## Ba3CdSb2O9 [P-3m1]
DFT (r2SCAN) results
convex hull distance ΔE_hull: 7 meV atom⁻¹
E_coh: 4.80 eV/atom
volumetric mass density: 6.98 g/cc
formation energy per atom including spin-orbit coupling: -2.275 eV/atom